| compound | symmetry | functional | ΔE_f [eV/atom] |
|---|---|---|---|
| CrPd5S | P4/mmm | r2SCAN | -0.20 |